crystal  symmetry  functional  result
CoMg₆O₈  Fm-3m  r2SCAN+U  C_v(50 K) 9 J/(mol K); C_v(100 K) 60 J/(mol K); C_v(200 K) 194 J/(mol K); C_v(298 K) 270 J/(mol K); C_v(600 K) 344 J/(mol K); C_v(1000 K) 363 J/(mol K)
B₆ScV₂  P6/mmm  PBEsol+DMFT  γ 7.974 mJ/(mol K²)